DFT results

According to HSE06, CdBa<sub>2</sub>Se<sub>3</sub> (space group No. 62) has a calculated E<sub>g</sub>^dir of 2.59 eV. According to HSE06, PtLa<sub>4</sub>S<sub>7</sub> (space group No. 12) has a calculated E<sub>g</sub>^dir of 0.70 eV, a calculated fundamental gap including spin–orbit effects of 0.35 eV and a calculated smallest direct gap including spin–orbit coupling (SOC) of 0.79 eV. According to r²SCAN+U, MnSb4O6Cl2 (space group P212121) has a calculated E<sub>g</sub>^dir of 3.04 eV and a calculated fundamental gap including spin–orbit effects of 2.95 eV. According to HSE06, MnCdSe<sub>2</sub> (space group No. 33) has a calculated E<sub>g</sub>^dir of 2.48 eV. According to HSE06, RhFeF<sub>6</sub> (space group No. 148) has a calculated E<sub>g</sub>^dir of 3.16 eV. According to HSE06, Rb3KCe2Se6 (space group C2/m) has a calculated E<sub>g</sub>^dir of 1.80 eV, a calculated fundamental gap including spin–orbit effects of 1.52 eV and a calculated smallest direct gap including spin–orbit coupling (SOC) of 1.58 eV. At the r2SCAN level, Li9NS3 (space group Pm-3m) shows a calculated E<sub>g</sub>^dir of 2.95 eV. According to HSE06, NpO$_{6}$SrTi (space group P-31c) has a calculated E<sub>g</sub>^dir of 3.78 eV. At the HSE06 level, Cd<sub>3</sub>HgTe<sub>4</sub> (space group No. 215) shows a calculated E<sub>g</sub>^dir of 1.12 eV, a calculated fundamental gap including spin–orbit effects of 0.82 eV and a calculated smallest direct gap including spin–orbit coupling (SOC) of 0.82 eV. Measurements on Cd0.75Hg0.25Te (alloy, F-43m) find an optical gap of 1.15 eV (film, electrodeposited as x = 0.72, annealed at 300 C with Hg loss, optical absorption). At the HSE06 level, NbCa<sub>2</sub>N<sub>3</sub> (space group No. 64) shows a calculated E<sub>g</sub>^dir of 2.80 eV and a calculated fundamental gap including spin–orbit effects of 2.80 eV. According to r²SCAN+U, K<sub>2</sub>FeSO<sub>4</sub>F<sub>3</sub> (space group No. 60) has a calculated E<sub>g</sub>^dir of 2.90 eV. At the HSE06 level, Ta<sub>2</sub>MnZnO<sub>8</sub> (space group No. 5) shows a calculated E<sub>g</sub>^dir of 3.16 eV and a calculated fundamental gap including spin–orbit effects of 3.08 eV.